Calculated properties

Q: What does HSE06 give for V vacancy in Sr2VN3 in C2/c?
A: The transition level (+/3+) above E$_v$ is 0.87 eV, the transition level (+/3+) below E$_c$ is 1.66 eV, the donor level (0/+) above E$_v$ is 1.79 eV and the donor level (0/+) below E$_c$ is 0.75 eV.

Task: estimate the r²SCAN+rVV10 result for hexagonal NbN(10$\bar{1}$0) on top of CaCN$_2$(01$\bar{1}$2).
Answer: shortest interatomic distance across the interface 2.07 Å and interfacial dipole shift 1.44 eV